DFT results

* Cu₂B₂SeS₃ (C2): DFT (r2SCAN) total magnetic moment 0.00 μB/formula unit
* Li2RhH3 (I4/mmm): r²SCAN+rVV10 total magnetic moment 0.00 μB/formula unit
* CrMn₃O₈ (R3̄m): PBE+D3(BJ) total magnetic moment 11.00 μB/formula unit
* NaCrPu2N4 (Cmcm): DFT (r2SCAN) total magnetic moment 11.00 μB/formula unit